[r2SCAN] MgSi in Cmcm: field gradient Vzz (Mg) = -0.09 ×10²¹ V/m², field gradient's asymmetry (Mg) = 0.15, quadrupole coupling size (Mg) = 0.452 MHz, highest NQR line (Mg) = 0.135 MHz, field gradient Vzz (Si) = 0.76 ×10²¹ V/m², field gradient's asymmetry (Si) = 0.85
[r2SCAN] LaFe2Al8 in Pbam: states at the Fermi level per eV per atom of its element (La 5d) = 0.25, states at the Fermi level per eV per atom of its element (La 4f) = 0.12, states at the Fermi level per eV per atom of its element (Fe 3d) = 0.53, states at the Fermi level per eV per atom of its element (Al 3p) = 0.12
[r2SCAN+U] orthorhombic CuNiPt2O6 in Cmmm, #65: largest spin moment within a sphere = 0.69 μB
[r2SCAN+rVV10 with HSE06 band edges] cubic BaF2(111) on rhombohedral Sb2Te3(0001), fit 2: valence offset (film less substrate) = -4.44 eV, conduction offset (film less substrate) = 4.19 eV
[r2SCAN] orthorhombic Ni8AlSi2 in Immm, #71: width of hyperbolic range = 0.00 eV, mean interband ε2 from 800 to 2500 nm = 50
[r2SCAN] Na2EuGeS4 in I-42m (remark: the magnetic order is undecided): largest atomic moment = 6.89 μB, magnetisation = 0.43 T, lead of parallel spins over the best other order = 0.0 meV per magnetic atom
[PET-OMAD-S (machine-learned potential)] Ga2PN in P4/mmm, +2.4% biaxial strain in the (001) plane, other dimensions held (remark: without LO-TO splitting): highest zone-center phonon frequency = 401 cm⁻¹
[r2SCAN] Mg3Ir on a-HfO2 (remark: a learned potential made the glass; this method failed a lab check: effective work function on HfO₂): effective work function = 3.31 eV
[r2SCAN+rVV10] (011)-oriented triclinic Sb2S6O21 surface in P-1, #2, outermost layer 2 O, subsurface O, from the bulk band edges: surface electron affinity = 3.8 eV
[GFN1-xTB (tight binding)] monoclinic Ge5Si3 in Pm, #6, biaxially strained by +3.6% in the (001) plane, cell otherwise fixed (remark: without LO-TO splitting): highest zone-center phonon frequency = 293 cm⁻¹
[HSE06+SOC] rhombohedral AgScSeS in R3m, #160, conduction electrons: Seebeck coefficient at 900 K (doping 1e+18 per cm³) = -733 μV/K, Seebeck coefficient at 900 K (doping 1e+19 per cm³) = -535 μV/K, Seebeck coefficient at 900 K (doping 1e+20 per cm³) = -338 μV/K, Seebeck coefficient at 900 K (doping 1e+21 per cm³) = -154 μV/K
[r2SCAN] tetragonal RhSn2 in I4/mcm, #140: width of hyperbolic range = 0.00 eV, mean interband ε2 from 800 to 2500 nm = 30
[r2SCAN] CoNi2 in I4/mmm, -1% biaxial strain in the (001) plane: volume = 10 Å³ per atom
[SCAN+rVV10] G-phase MnAl12, Au-for-Al substitution, 8.33% Au doping: density of states within about 0.4 eV of the Fermi level = 0.409 states/eV per atom
[r2SCAN+U] monoclinic BaAgNiF6 in C2, #5 (remark: without LO-TO splitting): highest zone-center phonon frequency = 440 cm⁻¹
[HSE06] triclinic BaB2SiTe6 in P1, #1: lowest optical phonon at the zone centre (negative if imaginary) = 45.20 cm⁻¹
[G₀W₀@r2SCAN] cubic Cs2HgAsI6 in Fm-3m, #225: narrowing of the bands at the Fermi level by G0W0 from r2SCAN = -8 %, occupied bandwidth by G0W0 from r2SCAN = 6.00 eV, quasiparticle weight Z at the Fermi level by G0W0 from r2SCAN = 0.694
[r2SCAN+U] Na3UO4 in I4/mmm: electron density of states mass = 12 m_e, effective density of conduction states at 300 K = 1.1e+21 per cm³, distance to the next conduction band of its spin = 0.00 eV, hole density of states mass = 45 m_e, effective density of valence states at 300 K = 7.6e+21 per cm³, distance to the next valence band of its spin = 0.99 eV
[LDA] monoclinic BiO2 in C2/c, #15, (001) in-plane biaxial strain of +2% (remark: doubtful): hole mass (harmonic mean over directions) = 1.981 m_e
[PBEsol] tetragonal EuZnSbF in P4/nmm, #129, applied [001]–[100] shear of +2.25%: mean distance to the nearest neighbour = 2.596 Å, shortest distance from Sb to its first shell of neighbours = 2.696 Å, longest distance from Sb to its first shell of neighbours = 2.725 Å
[r2SCAN] tetragonal SrCu6Si2 in P4/mmm, #123: electrons per atom (filled shells, Cu 3d) = 9.8, band centre from the Fermi level (filled shells, Cu 3d) = -3.19 eV, electrons per atom (filled shells, Si 3p) = 3.5, band centre from the Fermi level (filled shells, Si 3p) = -3.18 eV
[r2SCAN+U+rVV10] orthorhombic Rb3Mn2Br4Cl3 in Immm, #71: formation energy = -1.8 eV per atom
[r2SCAN] orthorhombic VW3Mo4 in Pmmm, #47: absorption of a small sphere in water (400 to 700 nm) = 10 μm²/μm³, absorption of a small sphere in water (700 to 1350 nm) = 4.2 μm²/μm³
[PBEsol] MnFeCo4Ga2 in R-3m, R-3m order with 50% unlike pairs: net magnetic moment = 1.1 μB per atom
[r2SCAN+rVV10] Bi2PdO4 in P21/c: net magnetic moment = 0.0 μB per atom
[r2SCAN+rVV10] CaHgAl2Br8 in R-3: nearest neighbours (Al–Br) = 2.24 Å, nearest neighbours (Ca–Br) = 2.90 Å, nearest neighbours (Hg–Br) = 3.83 Å
[r2SCAN with HSE06 band edges] tetragonal SrCaO2 in I4_1/amd, #141, missing Ca atom: transition level above valence band (-1/-2) = 1.31 eV, transition level below conduction band (-1/-2) = 3.70 eV
[r2SCAN] ScPd8Sb2 in Immm: colour CIELAB (L*) = 78, colour CIELAB (a*) = 1, colour CIELAB (b*) = 1, colour CIELAB (C*) = 2
[HISS] hexagonal ScAgGa in P-6m2, #187, uniaxial strain ε = +0.75% along [1-100] (remark: without LO-TO splitting): highest zone-center phonon frequency = 216 cm⁻¹
[r2SCAN+SOC] MgS in R3m, holes: Seebeck coefficient at 900 K (doping 1e+18 per cm³) = 810 μV/K, Seebeck coefficient at 900 K (doping 1e+19 per cm³) = 612 μV/K, Seebeck coefficient at 900 K (doping 1e+20 per cm³) = 416 μV/K, Seebeck coefficient at 900 K (doping 1e+21 per cm³) = 236 μV/K
[r2SCAN shifted to the HSE06 gap] triclinic Cu3MgV4O14 in P1, #1: onset of direct absorption at 1 per μm = 3.66 eV, calculated onset above band gap = 0.17 eV, onset of direct absorption at 10 per μm = 3.86 eV, direct absorption at 589 nm = 0.00 per μm, efficiency of an ideal solar cell 0.5 μm thick by direct absorption = 0.6 %
[r2SCAN] amorphous Fe68Co19B13 (remark: a learned potential made the glass; some cells are partly ordered): harmonic heat capacity (100 K) = 0.233 J/(g K), harmonic heat capacity (150 K) = 0.328 J/(g K), harmonic heat capacity (200 K) = 0.382 J/(g K), harmonic heat capacity (250 K) = 0.414 J/(g K), harmonic heat capacity (300 K) = 0.435 J/(g K), harmonic heat capacity (400 K) = 0.458 J/(g K)